DFT results

Within DFT (r2SCAN), Sr₄Y₃F₁₇ [P1] is found to have an average volume per atom of 13.5 Å³/atom.